DFT results

tetragonal Y₂PdRh (P4/mmm, No. 123) / DFT (LDA) / unit cell volume: 77.81 Å³ / number of formula units Z: 1 / volume per atom: 19.45 Å³
Zr4CN2 (I4/mmm) / DFT-PBEsol / unit cell volume: 194.2 Å³ / number of atoms in the cell: 14
rhombohedral NaCrSe₂ (R3̄m, No. 166) / DFT-PBE / unit cell volume (hexagonal axes): 252.6 Å³ / number of atoms in the cell: 12
orthorhombic ordered MnP₀.₅As₀.₅ (Pmn2₁, No. 31) / MACE-MPA-0 (machine-learned potential) / unit cell volume: 103.5 Å³ / number of atoms in the cell: 8